Simulation summary

Crystal & Space group & Functional & Result \\
\hline
La$_2$Mn$_2$O$_7$ & Fd$\bar{3}$m & r²SCAN+U & electron DOS mass m$_{de}$ 0.99 m0; conduction band effective density of states N$_c$ at room temperature 2.5e+19 cm⁻³; ΔE to next CB (same spin) 0.00 eV; E$_{CBM}$(opposite spin) − E$_{CBM}$ 1.75 eV; effective hole mass 11 m0; density-of-states mass m$_d$* for holes 17 m0 \\
ZnIn$_2$Se$_2$S$_2$ & Cmm2 & DFT (PBEsol) & atomic volume 25 Å3/atom \\